DFT results

trigonal Ga2AlP2As (P-3m1) | HSE03 | calculated energy gap: 0.00 eV
CdF2(111) covered by hexagonal La(0001) | r2SCAN+rVV10 | shortest nearest-neighbor distance across the interface: 2.36 Å | dipole potential step across the interface: -1.50 eV